Computed values

orthorhombic SrMg₂AsP in Cmmm
functional: PBEsol
enthalpy of formation: -0.84 eV per atom

tetragonal MgMnTe₂ (magnesium manganese telluride) in P4̄m2
functional: r2SCAN+rVV10 and PBEsol+U
longitudinal e_max: 0.12 C/m2
effective d33 along the optimum direction: 3.4 pC/N
largest shear piezoelectric modulus d: 6.5 pC/N
hydrostatic d coefficient magnitude: 0.0 pC/N
longitudinal piezoelectric g constant maximised over direction: 46.1 mV m/N
highest electromechanical coupling constant K² (thickness mode): 0.3 %